First-principles data

crystalline Pt on top of ZrO2, with 4.5 interfacial O atoms per nm²; r2SCAN with HSE06 band edges (remark: a learned potential made the glass; doubtful); p-type SBH: 1.901 eV
ScY3O6 (No. 36); r2SCAN meta-GGA; electron Fröhlich coupling constant: 5.64; hole–LO-phonon Fröhlich coupling αh: 5.18; hole polaron binding energy: 393 meV; average energy of the polar longitudinal-optic modes: 70 meV
bilayer with BiOCl on top of PtTe2; HSE06 with r2SCAN's spin-orbit shift (remark: unreliable, as it has next to no gap); calculated bandgap of PtTe2: 0.646 eV; calculated bandgap of BiOCl: 3.51 eV
Gd2GeO5(210) surface (No. 62), terminated by 3 O, with 2 O beneath, from the bulk band edges; r2SCAN meta-GGA; valence band maximum below the vacuum level: 6.24 eV